Calculated properties

crystal; symmetry; functional; result
Sr₄RuO₆; #167; r2SCAN; magnetic moment per atom 0.00 Bohr magnetons per atom
CaRu2As2; I4/mmm; isotropic Eliashberg theory in r2SCAN; isotropic Eliashberg Tc (r2SCAN, SOC-corrected where applicable) 0.0 K